Computed values

Ti8C3N4 (C2/m, monoclinic) by DFT (r2SCAN) => color coordinate L* 75, CIELAB a* 5, b* value 10, CIELAB chroma C* 11
Ga2Zn3Ag7 (Fmmm, orthorhombic) by DFT (r2SCAN) => color coordinate L* 92, CIELAB a* 0.00, b* value 0.00, CIELAB chroma C* 0.00
HfSc2Sb3 (I4/mmm, tetragonal) by r²SCAN+rVV10 => color coordinate L* 71, CIELAB a* -1, b* value -2, CIELAB chroma C* 2
HoIr3B2 (P6/mmm) by DFT (r2SCAN) => color coordinate L* 80, CIELAB a* -3, b* value 9, CIELAB chroma C* 10